Zn0.125Mg0.875GeAs2 (I-42d), random alloy; r2SCAN meta-GGA; V/N: 24 Å³ per atom
HfZnGa (Imma, orthorhombic); r2SCAN meta-GGA; V/N: 16 Å³ per atom
La₂CuPdO₆ (R3̄, rhombohedral); r2SCAN meta-GGA; V/N: 12 Å³ per atom
Ta3Nb2Mo (Cmmm); MACE-MPA-0 (machine-learned potential); V/N: 18 Å³ per atom
Mn₂Pt₅Zn (Pbam, orthorhombic); r2SCAN meta-GGA; V/N: 15 Å³ per atom
C₁₈H₂₀N₈O₂Pt (P1̄, triclinic); r2SCAN+rVV10; V/N: 9 Å³ per atom
Cs2NpAt6 (Fm-3m); r2SCAN+rVV10; V/N: 49 Å³ per atom
MoWSe4 (P-6m2); vdW-DF-C09; V/N: 20 Å³ per atom
Ti₂Pd₃In (P3̄m1, trigonal); r2SCAN meta-GGA; V/N: 16 Å³ per atom
Ni₂Pd₉Pt (P4/mmm, tetragonal); r2SCAN meta-GGA; V/N: 14 Å³ per atom
SnAgGe (F4̄3m, cubic); DFT (PBEsol); V/N: 22 Å³ per atom
Rh4Ni (I4/m), at 5 GPa; SG4; V/N: 13 Å³ per atom
MgAl5 (P1); r2SCAN meta-GGA; V/N: 17 Å³ per atom
Ca4MgTe5 (Immm); DFT-LDA; V/N: 29 Å³ per atom
zinc-blende beryllium monosulfide (F4̄3m, cubic); PET-OMATPES (a learned potential that was trained on r2SCAN), at its own relaxed structure and not DFT's; V/N: 14 Å³ per atom
Zr₂Sn₂S₇Se (P3m1, trigonal); HSE06+D3; V/N: 24 Å³ per atom
HfPdPb (F4̄3m, cubic); MACE-MPA-0 (machine-learned potential); V/N: 22 Å³ per atom
La₅Pt₂Al₃ (Cmcm, orthorhombic); r2SCAN meta-GGA; V/N: 27 Å³ per atom
Ti₅As₃N (P6₃/mcm, hexagonal); r2SCAN meta-GGA; V/N: 14 Å³ per atom
Hf₃Ga₂ (P4/mbm, tetragonal); DFT-LDA; V/N: 18 Å³ per atom
Y₂WO₄(TeO₃)₂ (C2/c, monoclinic); r2SCAN meta-GGA; V/N: 13 Å³ per atom
CaSiTeO₆ (P312, trigonal); r2SCAN meta-GGA; V/N: 12 Å³ per atom
molybdenum hemicarbide (Mo₂C) (Pnma, orthorhombic); DFT (PBEsol); V/N: 12 Å³ per atom
NaFeTiS₄ (Cm, monoclinic), at 2.5 GPa; HISS; V/N: 19 Å³ per atom